First-principles data

DFT (PBEsol) run on Cr-Mn-Al compound Cr2Mn3Al (space group P4/mmm) finished: unit cell volume (6 atoms) = 66.53 Å³
r2SCAN meta-GGA run on Ti3MoCN3 (space group R3m) finished: cell volume V (hexagonal axes) = 234.0 Å³, number of formula units Z = 3, volume per atom = 9.752 Å³
HSE06 hybrid DFT run on yttrium silver arsenide YAgAs (space group P63/mmc) finished: conventional cell volume (6 atoms) = 125.4 Å³
PET-OMat-S (machine-learned potential) run on yttrium iridium gallium silicide YIr2GaSi (space group P4/nmm) finished: conventional cell volume (Z = 2) = 174.2 Å³